DFT results

When tetragonal Pd4Se (100)/hexagonal CrSb (10-10) is calculated with r2SCAN+rVV10, the work of separation is 3.02 J/m², the shortest distance across is 2.54 Å and the contact potential is -0.15 eV.
When orthorhombic Sr2Ta2O7 (010)/cubic Ge (110) is calculated with r2SCAN+rVV10, the work of separation is 0.68 J/m², the shortest distance across is 2.10 Å and the interface dipole is -1.47 eV.
We ran r2SCAN+rVV10 on rock salt-type KBr (001) covered by Na (110) (remark: this method failed a lab check: a work of adhesion's change between two substrates) and found that its work of separation is 0.15 J/m², its work of adhesion (at most twice the metal's surface energy) is 0.15 J/m² and its contact angle is 114 degrees.
When monoclinic BiO2 (11-1)/cubic CdTe (110) is calculated with r2SCAN+rVV10, the work of separation is 0.680 J/m², the shortest distance across is 2.08 Å and the interface dipole is -0.208 eV.
We ran r2SCAN+rVV10 on Fm-3m K2PtCl6(110) on I-42d CuInSe2(110) and found that its work of separation is 0.164 J/m², its shortest distance across is 2.42 Å and its interface dipole is 0.213 eV.
When P-3m1 TiS2(0001) on P63/mmc ScAl3C3(0001) is calculated with r2SCAN+rVV10, the work of separation is 1.92 J/m² and the shortest distance across is 2.70 Å.
When Pnna GeAsSe(001) on P-421m BaSe3(001) is calculated with r2SCAN+rVV10, the work of separation is 0.197 J/m², the shortest distance across is 3.35 Å and the interface dipole is 0.0514 eV.
We ran r2SCAN+rVV10 on cubic Cr (110)/cubic In2O3 (110) (remark: this method failed a lab check: work of separation) and found that its work of separation is 3.20 J/m².
When orthorhombic AlGaN2 (010) [wurtzite (10-10)]/orthorhombic Cu2CdSiS4 (110) is calculated with r2SCAN+rVV10, the work of separation is 0.854 J/m², the shortest distance across is 1.95 Å and the interface dipole is -0.400 eV.
When orthorhombic Ag2O3 (010)/hexagonal MoTe2 (0001) is calculated with r2SCAN+rVV10, the work of separation is 0.780 J/m², the shortest distance across is 1.91 Å and the interface dipole is 2.00 eV.
When cubic ScNi2 (100)/tetragonal Pd4S (100) is calculated with r2SCAN+rVV10, the work of separation is 4.41 J/m², the shortest distance across is 2.41 Å and the contact potential is -1.55 eV.
When rhombohedral AgScO2 (11-20)/hexagonal ZnO (10-10), fit 3 is calculated with r2SCAN+rVV10, the work of separation is 1.97 J/m², the shortest distance across is 1.98 Å and the interface dipole is -1.26 eV.
We ran r2SCAN+rVV10 on tetragonal MnPt (001)/cubic LiTl (100) and found that its work of separation is 2.64 J/m², its shortest distance across is 2.48 Å and its contact potential is 2.27 eV.
When cubic Ni (111)/cubic ZnSe2 (110) is calculated with r2SCAN+rVV10 (remark: this method failed a lab check: work of separation), the work of separation is 2.11 J/m².
When tetragonal Ni2B (101)/orthorhombic Ru5Si3 (010) is calculated with r2SCAN+rVV10, the work of separation is 4.17 J/m², the shortest distance across is 2.03 Å and the contact potential is 0.30 eV.
When I41/amd Sn(100) on I4/m Hf5Te4(110) is calculated with r2SCAN+rVV10, the work of separation is 0.982 J/m², the shortest distance across is 3.02 Å and the contact potential is 0.593 eV.